Simulation summary

[DFT (r2SCAN)] monoclinic Ag2B2Se3S (C2, monoclinic) (remark: signs depend on the cell's orientation): Pockels tensor component r63 = -1.92 pm/V, Pockels tensor component r32 = -1.84 pm/V, Pockels tensor component r43 = -1.50 pm/V, Pockels tensor component r61 = 1.49 pm/V, Pockels tensor component r12 = 1.30 pm/V, Pockels tensor component r52 = -1.16 pm/V
[DFT (r2SCAN)] Sr2MgGe2O7 melilite (remark: signs depend on the cell's orientation): Pockels tensor component r41 = 0.34 pm/V, Pockels tensor component r63 = -0.15 pm/V
[DFT (r2SCAN)] GeSiON2 (Cm) (remark: signs depend on the cell's orientation): Pockels tensor component r13 = 1.13 pm/V, Pockels tensor component r33 = -0.76 pm/V, Pockels tensor component r51 = 0.63 pm/V, Pockels tensor component r11 = 0.50 pm/V, Pockels tensor component r23 = 0.48 pm/V, Pockels tensor component r42 = 0.48 pm/V
[r2SCAN and r2SCAN+rVV10] tetragonal MgBeSn2As4 (I-4, tetragonal) (remark: signs depend on the cell's orientation): Pockels tensor component r63 = -1.94 pm/V, Pockels tensor component r41 = -1.58 pm/V, Pockels tensor component r51 = -1.14 pm/V, Pockels tensor component r13 = -1.06 pm/V
[DFT (r2SCAN)] tetragonal BaSrCu2S2F2 (P4mm, tetragonal) (remark: signs depend on the cell's orientation): Pockels tensor component r13 = 1.72 pm/V, Pockels tensor component r33 = -1.35 pm/V, Pockels tensor component r51 = 0.68 pm/V
[DFT (r2SCAN)] tetragonal Cu6TaVS8 (P-4m2, tetragonal) (remark: signs depend on the cell's orientation): Pockels tensor component r51 = 0.35 pm/V, Pockels tensor component r13 = 0.33 pm/V
[r2SCAN and r2SCAN+rVV10] monoclinic Au2In2Se3S (C2, monoclinic) (remark: signs depend on the cell's orientation): Pockels tensor component r22 = -1.25 pm/V, Pockels tensor component r32 = 1.21 pm/V
[r2SCAN and r2SCAN+rVV10] orthorhombic Mg2CdSeS2 (Cmc21, orthorhombic) (remark: signs depend on the cell's orientation): Pockels tensor component r42 = 0.65 pm/V, Pockels tensor component r23 = 0.58 pm/V, Pockels tensor component r33 = -0.49 pm/V, Pockels tensor component r51 = 0.43 pm/V, Pockels tensor component r13 = 0.39 pm/V
[DFT (r2SCAN)] monoclinic CaZn3F8 (Cm, monoclinic) (remark: signs depend on the cell's orientation): Pockels tensor component r13 = 0.32 pm/V, Pockels tensor component r23 = 0.20 pm/V, Pockels tensor component r21 = 0.16 pm/V, Pockels tensor component r42 = -0.04 pm/V
[DFT (r2SCAN)] monoclinic SrBiO2(NO3) (Cm, monoclinic) (remark: signs depend on the cell's orientation): Pockels tensor component r53 = 0.37 pm/V, Pockels tensor component r51 = -0.36 pm/V, Pockels tensor component r31 = 0.24 pm/V, Pockels tensor component r11 = -0.04 pm/V
[DFT (r2SCAN)] triclinic Bi2O2(SO3) (P1, triclinic) (remark: signs depend on the cell's orientation): Pockels tensor component r22 = 11.1 pm/V, Pockels tensor component r31 = -9.40 pm/V, Pockels tensor component r21 = -6.89 pm/V, Pockels tensor component r11 = -6.72 pm/V, Pockels tensor component r51 = 5.46 pm/V, Pockels tensor component r61 = 3.88 pm/V
[r2SCAN and r2SCAN+rVV10] MgGa2Te2Se2 (C2) (remark: signs depend on the cell's orientation): Pockels tensor component r63 = 0.61 pm/V, Pockels tensor component r22 = 0.11 pm/V
[DFT (r2SCAN)] tetragonal CaAg2F8 (I422, tetragonal) (remark: signs depend on the cell's orientation): Pockels tensor component r41 = -0.81 pm/V
[DFT (r2SCAN)] monoclinic SrAl2O4 (C2, monoclinic) (remark: signs depend on the cell's orientation): Pockels tensor component r52 = 0.41 pm/V, Pockels tensor component r61 = 0.17 pm/V